{"compound": "3C-SiC", "space_group": "F-43m", "system": "Al on Si's site, in the growth that favours it most", "method": "r2SCAN with HSE06 band edges", "formation energy ΔEf with the Fermi level at the center of the bandgap [eV]": 1.12}
{"compound": "monoclinic Ag2AsS3SeZn", "space_group": "Cm", "system": "Cm site ordering, fraction of unlike pairs = 67%", "method": "r²SCAN", "near-Fermi-level density of states (DOS, window half-width ≈ 0.4 eV) [states/eV per atom]": 0.280, "total energy with respect to the P1-ordered phase [meV atom⁻¹]": 13.68}
{"compound": "monoclinic calcium pentahydridoaluminate (CaAlH5)", "space_group": "P21/c", "system": "n-type conduction", "method": "r2SCAN with spin–orbit coupling", "(PF/τ)_max (300 K) [×10¹⁰ W/(m K² s)]": 3.7, "(PF/τ)_max (600 K) [×10¹⁰ W/(m K² s)]": 10, "(PF/τ)_max (900 K) [×10¹⁰ W/(m K² s)]": 16}
{"compound": "orthorhombic O2PdSr", "space_group": "Cmme", "method": "r²SCAN", "average volume per atom [Å³/atom]": 14.2}
{"compound": "CsPaO3", "space_group": "C2/m", "method": "r²SCAN", "formation energy [eV per atom]": -3.25}
{"compound": "orthorhombic CuFe5Hf6", "space_group": "Immm", "method": "r²SCAN", "nearest-neighbour bond length d(Hf–Fe) [Å]": 2.70, "nearest-neighbour bond length d(Hf–Cu) [Å]": 2.75}
{"compound": "rhombohedral Cl8Cs6Pb", "space_group": "R-3", "method": "HSE06", "calculated minimum direct energy gap [eV]": 5.45, "calculated Eg^SOC [eV]": 4.61, "calculated minimum direct band gap with spin-orbit coupling [eV]": 4.64}
{"compound": "monoclinic AmCaMgNbO6", "space_group": "Pc", "method": "r²SCAN", "distance to the convex hull [meV atom⁻¹]": 16, "atomization energy per atom [eV per atom]": 6.13, "density ρ [g/cc]": 6.83, "formation energy with SOC [eV per atom]": -3.186}
{"compound": "monoclinic Cl4CsU", "space_group": "C2/c", "method": "r2SCAN+U", "calculated VBM–CBM gap [eV]": 0.37}
{"compound": "Na2Sn(CO3)(SO4)", "space_group": "P21/m", "method": "r²SCAN", "formation energy [eV per atom]": -1.70}
{"compound": "monoclinic I2PdTe", "space_group": "P21/m", "system": "+1.5% shear deformation between [100] and [010]", "method": "LDA", "remark": "doubtful: this method may have relaxed the cell to another structure than the given one", "calculated VBM–CBM gap [eV]": 0.00}
{"compound": "cubic MnMo", "space_group": "Fd-3m", "method": "PBEsol", "shear elastic modulus [GPa]": 107, "Young's modulus of elasticity [GPa]": 279}